First-principles data

calcite-type InBO3; PBE; volume of the unit cell (hexagonal axes): 330.0 Å³; number of formula units Z: 6; volume per atom: 11.00 Å³
MnP-type CoAs; r²SCAN; unit cell volume (Z = 4): 105.6 Å³
Li2PbGeS3Se (space group Cm, No. 8); optPBE-vdW; volume of the conventional unit cell: 358.1 Å³; number of atoms in the cell: 16; volume per atom: 22.38 Å³
InTa(CN2)F4 (space group I-4m2, No. 119); HSE06; conventional cell volume (Z = 2): 431.6 Å³